Calculated properties

hexagonal Li₈TiO₆ (No. 185)
functional: HSE06
calculated least direct gap: 6.01 eV
calculated band gap with spin-orbit coupling: 5.95 eV

tetragonal Tl₂PbBr₂F₂ (No. 139)
functional: r2SCAN shifted to the HSE06 gap + spin-orbit coupling
refractive index at long wavelengths: 2.18
electronic permittivity: 4.74
refractive index at 589 nm: 2.31
birefringence at long wavelengths: 0.217
birefringence at 589 nm: 0.281
Abbe number: 11

BaHfP2O8 (C2/m), -1.5% uniaxial strain along [001]
functional: PET-OMat-S (machine-learned potential)
volume: 15 Å³/atom

tetragonal Al₆MoWCo₄ (No. 139)
functional: HSE06
density of states within about 0.4 eV of the Fermi level: 0.272 states/eV per atom
spin polarisation near the Fermi level: 0.97 %
largest spin moment on one atom: 1.036 μB

orthorhombic AgNi₅ (No. 65)
functional: PBEsol+DMFT
largest lasting moment of a d shell in the paramagnet: 0.396 μB
largest instantaneous moment of a d shell: 1.030 μB
mass enhancement of the quasiparticles: 2.498

rhombohedral silicon phosphide (SiP) (No. 166), p-type carriers
functional: HSE06 + spin-orbit coupling
highest power factor over relaxation time (300 K): 5.5 ×10¹⁰ W/(m K² s)
highest power factor over relaxation time (600 K): 14 ×10¹⁰ W/(m K² s)
highest power factor over relaxation time (900 K): 24 ×10¹⁰ W/(m K² s)

rhombohedral Sc₄Hf₃ZrFe₁₆ (No. 160)
functional: r²SCAN
energy of formation: -0.2 eV/atom

Sr6AsS4 (Cmcm)
functional: r2SCAN+rVV10
electrons outside the atoms per formula unit: 0.31

monoclinic Cu₂Al₂TeSe₃ (111̄) (No. 5)
functional: r²SCAN
surface energy: 0.4 J/m2

MoTe2 on ZnPS3
functional: r2SCAN+rVV10
binding energy: 15.30 meV/Å²
spacing: 3.693 Å

monoclinic FePd₈Au₂ (No. 12)
functional: r²SCAN
mean Bader basin volume (Fe): 10.7 Å³
mean Bader basin volume (Pd): 15.3 Å³
mean Bader basin volume (Au): 17.2 Å³

monoclinic Fe₂O(PO₄) (No. 15), at 300 K
functional: r2SCAN+U
cubic forces at classical thermal displacements percent of harmonic: 15
four phonon percent of heat carrying phonons scattering: 17
tunnelling percent of conductivity: 16

amorphous N28Ti28Mg23Cu21
functional: r²SCAN
remark: a learned potential made the glass; the alloy has partly unmixed; some cells are partly ordered; not converged
thermopower at 300 K: -3.6 μV/K

Sr2NiF6 (P42/mnm)
functional: r2SCAN+U
energy above hull: 118 meV/atom
density: 3.96 g/cm³

rhombohedral NaSn₂(PO₄)₃ (No. 167), Tb at the Na position
functional: HSE06
remark: further charges may be stable; 4f levels left out
transition level above valence band (+2/0): 3.11 eV
transition level below conduction band (+2/0): 2.25 eV

tetragonal Sr₇Sb₃N₂ (No. 139)
functional: r2SCAN+rVV10
states at the Fermi level per eV per atom of its element (Sr 4d): 0.11
states at the Fermi level per eV per atom of its element (Sb 5s): 0.002
states at the Fermi level per eV per atom of its element (Sb 5p): 0.43
states at the Fermi level per eV per atom of its element (N 2p): 1.06